{"formula": "MgTi₆S₁₂", "sg": "C2/m", "xc": "r²SCAN", "remark": "metallic, and in good metals electrons carry most of the heat", "bulk over shear modulus": 1.48, "longitudinal sound speed [km/s]": 5.37, "transverse sound speed [km/s]": 3.20, "mean sound speed [km/s]": 3.54, "Debye temperature [K]": 391, "minimum lattice thermal conductivity [W/(m K)]": 0.90}
{"formula": "Ti₃Te", "sg": "P2₁/m", "xc": "r²SCAN", "remark": "metallic, and in good metals electrons carry most of the heat", "bulk over shear modulus": 1.94, "longitudinal sound speed [km/s]": 5.24, "transverse sound speed [km/s]": 2.90, "mean sound speed [km/s]": 3.23, "Debye temperature [K]": 362, "minimum lattice thermal conductivity [W/(m K)]": 0.87}
{"formula": "iron(II) iodide", "sg": "C2/m", "xc": "r2SCAN+U+rVV10", "bulk over shear modulus": 1.85, "longitudinal sound speed [km/s]": 2.60, "transverse sound speed [km/s]": 1.46, "mean sound speed [km/s]": 1.62, "Debye temperature [K]": 152, "minimum lattice thermal conductivity [W/(m K)]": 0.30}
{"formula": "CaInSb", "sg": "Cmcm", "xc": "r2SCAN+rVV10", "remark": "metallic, and in good metals electrons carry most of the heat", "bulk over shear modulus": 1.59, "longitudinal sound speed [km/s]": 4.02, "transverse sound speed [km/s]": 2.35, "mean sound speed [km/s]": 2.61, "Debye temperature [K]": 248, "minimum lattice thermal conductivity [W/(m K)]": 0.50}
{"formula": "Sc₅Ru₄Ge", "sg": "P4/mmm", "xc": "r²SCAN", "remark": "metallic, and in good metals electrons carry most of the heat", "bulk over shear modulus": 2.31, "longitudinal sound speed [km/s]": 5.58, "transverse sound speed [km/s]": 2.92, "mean sound speed [km/s]": 3.27, "Debye temperature [K]": 381, "minimum lattice thermal conductivity [W/(m K)]": 0.97}
{"formula": "NaYGeO4", "sg": "Pnma", "xc": "r²SCAN", "bulk over shear modulus": 1.97, "longitudinal sound speed [km/s]": 6.14, "transverse sound speed [km/s]": 3.38, "mean sound speed [km/s]": 3.77, "Debye temperature [K]": 467, "minimum lattice thermal conductivity [W/(m K)]": 1.2}
{"formula": "Cu2GaS3", "sg": "Cc", "xc": "r²SCAN", "remark": "metallic, and in good metals electrons carry most of the heat", "bulk over shear modulus": 2.71, "longitudinal sound speed [km/s]": 5.37, "transverse sound speed [km/s]": 2.67, "mean sound speed [km/s]": 3.00, "Debye temperature [K]": 339, "minimum lattice thermal conductivity [W/(m K)]": 0.86}
{"formula": "BaInCrF₆", "sg": "P3m1", "xc": "r2SCAN+U", "bulk over shear modulus": 2.38, "longitudinal sound speed [km/s]": 3.82, "transverse sound speed [km/s]": 1.98, "mean sound speed [km/s]": 2.22, "Debye temperature [K]": 268, "minimum lattice thermal conductivity [W/(m K)]": 0.72}
{"formula": "Ni3InSnS2", "sg": "R-3m", "xc": "r²SCAN", "remark": "metallic, and in good metals electrons carry most of the heat", "bulk over shear modulus": 2.03, "longitudinal sound speed [km/s]": 4.53, "transverse sound speed [km/s]": 2.47, "mean sound speed [km/s]": 2.75, "Debye temperature [K]": 325, "minimum lattice thermal conductivity [W/(m K)]": 0.83}
{"formula": "Sc₃Zr₂Ag₃", "sg": "Immm", "xc": "r²SCAN", "remark": "metallic, and in good metals electrons carry most of the heat", "bulk over shear modulus": 3.03, "longitudinal sound speed [km/s]": 4.41, "transverse sound speed [km/s]": 2.11, "mean sound speed [km/s]": 2.37, "Debye temperature [K]": 257, "minimum lattice thermal conductivity [W/(m K)]": 0.63}
{"formula": "Sc₄Si₂C", "sg": "C2/m", "xc": "r²SCAN", "remark": "metallic, and in good metals electrons carry most of the heat", "bulk over shear modulus": 1.58, "longitudinal sound speed [km/s]": 7.48, "transverse sound speed [km/s]": 4.38, "mean sound speed [km/s]": 4.86, "Debye temperature [K]": 558, "minimum lattice thermal conductivity [W/(m K)]": 1.3}
{"formula": "AgAu(CN)4", "sg": "P2/c", "xc": "r²SCAN", "bulk over shear modulus": 4.07, "longitudinal sound speed [km/s]": 2.82, "transverse sound speed [km/s]": 1.21, "mean sound speed [km/s]": 1.37, "Debye temperature [K]": 151, "minimum lattice thermal conductivity [W/(m K)]": 0.40}
{"formula": "Zn₄Ta₂O₉", "sg": "P-3c1", "xc": "r²SCAN", "bulk over shear modulus": 3.11, "longitudinal sound speed [km/s]": 5.72, "transverse sound speed [km/s]": 2.71, "mean sound speed [km/s]": 3.05, "Debye temperature [K]": 409, "minimum lattice thermal conductivity [W/(m K)]": 1.3}
{"formula": "Ba₂Ta₁₅O₃₂", "sg": "R-3", "xc": "r²SCAN", "remark": "metallic, and in good metals electrons carry most of the heat", "bulk over shear modulus": 1.85, "longitudinal sound speed [km/s]": 5.20, "transverse sound speed [km/s]": 2.92, "mean sound speed [km/s]": 3.25, "Debye temperature [K]": 414, "minimum lattice thermal conductivity [W/(m K)]": 1.1}
{"formula": "ScCu4Zn8", "sg": "I4/mmm", "xc": "r²SCAN", "remark": "metallic, and in good metals electrons carry most of the heat", "bulk over shear modulus": 2.47, "longitudinal sound speed [km/s]": 4.81, "transverse sound speed [km/s]": 2.47, "mean sound speed [km/s]": 2.76, "Debye temperature [K]": 343, "minimum lattice thermal conductivity [W/(m K)]": 0.94}
{"formula": "Hf₃ZrBi₂P₂", "sg": "P3m1", "xc": "r²SCAN", "remark": "metallic, and in good metals electrons carry most of the heat", "bulk over shear modulus": 1.72, "longitudinal sound speed [km/s]": 4.43, "transverse sound speed [km/s]": 2.53, "mean sound speed [km/s]": 2.82, "Debye temperature [K]": 302, "minimum lattice thermal conductivity [W/(m K)]": 0.68}
{"formula": "YNi₂In", "sg": "Pmma", "xc": "r²SCAN", "remark": "metallic, and in good metals electrons carry most of the heat", "bulk over shear modulus": 2.08, "longitudinal sound speed [km/s]": 4.63, "transverse sound speed [km/s]": 2.50, "mean sound speed [km/s]": 2.79, "Debye temperature [K]": 320, "minimum lattice thermal conductivity [W/(m K)]": 0.79}
{"formula": "AgAl(SeO4)2", "sg": "P-3", "xc": "r²SCAN", "bulk over shear modulus": 1.53, "longitudinal sound speed [km/s]": 4.06, "transverse sound speed [km/s]": 2.40, "mean sound speed [km/s]": 2.66, "Debye temperature [K]": 341, "minimum lattice thermal conductivity [W/(m K)]": 0.91}
{"formula": "Ba2Ir2Sn2B", "sg": "C2/m", "xc": "r²SCAN", "remark": "metallic, and in good metals electrons carry most of the heat", "bulk over shear modulus": 2.01, "longitudinal sound speed [km/s]": 3.06, "transverse sound speed [km/s]": 1.67, "mean sound speed [km/s]": 1.87, "Debye temperature [K]": 187, "minimum lattice thermal conductivity [W/(m K)]": 0.40}
{"formula": "MgP₆N₁₂H₄", "sg": "Cmce", "xc": "r²SCAN", "bulk over shear modulus": 1.26, "longitudinal sound speed [km/s]": 8.95, "transverse sound speed [km/s]": 5.56, "mean sound speed [km/s]": 6.12, "Debye temperature [K]": 860, "minimum lattice thermal conductivity [W/(m K)]": 2.5}
{"formula": "V₅Ga", "sg": "Cmmm", "xc": "r²SCAN", "remark": "metallic, and in good metals electrons carry most of the heat", "bulk over shear modulus": 1.99, "longitudinal sound speed [km/s]": 6.10, "transverse sound speed [km/s]": 3.35, "mean sound speed [km/s]": 3.73, "Debye temperature [K]": 464, "minimum lattice thermal conductivity [W/(m K)]": 1.2}
{"formula": "Nb5AlSb2", "sg": "I4/mcm", "xc": "r²SCAN", "remark": "metallic, and in good metals electrons carry most of the heat", "bulk over shear modulus": 1.82, "longitudinal sound speed [km/s]": 5.98, "transverse sound speed [km/s]": 3.37, "mean sound speed [km/s]": 3.75, "Debye temperature [K]": 423, "minimum lattice thermal conductivity [W/(m K)]": 1.0}
{"formula": "VCl₃·6H₂O", "sg": "P2₁/c", "xc": "r2SCAN+U+rVV10", "bulk over shear modulus": 2.46, "longitudinal sound speed [km/s]": 4.16, "transverse sound speed [km/s]": 2.13, "mean sound speed [km/s]": 2.39, "Debye temperature [K]": 325, "minimum lattice thermal conductivity [W/(m K)]": 0.98}
{"formula": "trititanium pentoxide", "sg": "P2/c", "xc": "r2SCAN+U", "bulk over shear modulus": 2.44, "longitudinal sound speed [km/s]": 8.39, "transverse sound speed [km/s]": 4.32, "mean sound speed [km/s]": 4.84, "Debye temperature [K]": 649, "minimum lattice thermal conductivity [W/(m K)]": 1.9}